{"formula": "orthorhombic InRu₆Zr₅", "sg": "Immm", "xc": "r²SCAN", "4d-projected local density of states at the Fermi level per eV per zirconium atom": 0.12, "4d-projected local density of states at the Fermi level per eV per ruthenium atom": 0.15, "5s-projected local density of states at the Fermi level per eV per indium atom": 0.034, "5p-projected local density of states at the Fermi level per eV per indium atom": 0.20}
{"formula": "tetragonal Zn₂AgCu", "sg": "I-4m2", "xc": "r²SCAN", "3d-projected local density of states at the Fermi level per eV per copper atom": 0.057, "4d-projected local density of states at the Fermi level per eV per silver atom": 0.031, "3d-projected local density of states at the Fermi level per eV per zinc atom": 0.005}
{"formula": "monoclinic ZnAg₃Ca₂", "sg": "Cm", "xc": "r²SCAN", "3d-projected local density of states at the Fermi level per eV per calcium atom": 0.43, "4d-projected local density of states at the Fermi level per eV per silver atom": 0.029, "3d-projected local density of states at the Fermi level per eV per zinc atom": 0.005}
{"formula": "monoclinic GaSc₆As₂S₃", "sg": "C2/m", "xc": "r²SCAN", "3d-projected local density of states at the Fermi level per eV per scandium atom": 0.43, "4s-projected local density of states at the Fermi level per eV per gallium atom": 0.003, "4p-projected local density of states at the Fermi level per eV per gallium atom": 0.34, "4s-projected local density of states at the Fermi level per eV per arsenic atom": 0.002, "4p-projected local density of states at the Fermi level per eV per arsenic atom": 0.069, "3p-projected local density of states at the Fermi level per eV per sulfur atom": 0.047}
{"formula": "tetragonal ZnRh₃La₂Ge₄", "sg": "P-4m2", "xc": "r²SCAN", "5d-projected local density of states at the Fermi level per eV per lanthanum atom": 0.64, "4f-projected local density of states at the Fermi level per eV per lanthanum atom": 0.084, "4d-projected local density of states at the Fermi level per eV per rhodium atom": 0.59, "3d-projected local density of states at the Fermi level per eV per zinc atom": 0.017, "4s-projected local density of states at the Fermi level per eV per germanium atom": 0.027, "4p-projected local density of states at the Fermi level per eV per germanium atom": 0.44}
{"formula": "orthorhombic AuAgSr₄N₂", "sg": "Amm2", "xc": "r²SCAN", "4d-projected local density of states at the Fermi level per eV per strontium atom": 0.033, "4d-projected local density of states at the Fermi level per eV per silver atom": 0.003, "5d-projected local density of states at the Fermi level per eV per gold atom": 0.004, "2p-projected local density of states at the Fermi level per eV per nitrogen atom": 0.048}
{"formula": "orthorhombic Sn₂Al₃La₃", "sg": "Cmcm", "xc": "r²SCAN", "5d-projected local density of states at the Fermi level per eV per lanthanum atom": 0.87, "4f-projected local density of states at the Fermi level per eV per lanthanum atom": 0.074, "3p-projected local density of states at the Fermi level per eV per aluminum atom": 0.28, "5s-projected local density of states at the Fermi level per eV per tin atom": 0.028, "5p-projected local density of states at the Fermi level per eV per tin atom": 0.15}
{"formula": "orthorhombic RuPb₃O₇", "sg": "Cmmm", "xc": "r²SCAN", "6s-projected local density of states at the Fermi level per eV per lead atom": 0.11, "6p-projected local density of states at the Fermi level per eV per lead atom": 0.024, "4d-projected local density of states at the Fermi level per eV per ruthenium atom": 0.64, "2p-projected local density of states at the Fermi level per eV per oxygen atom": 0.11}